Computed values

Crystal	Symmetry	Functional	Result
CaBi2F12	P-1	r²SCAN and r²SCAN+rVV10	highest polar LO phonon frequency 617 cm-1
PtB3	P-6m2	r2SCAN	average volume per atom 8.9 A^3/atom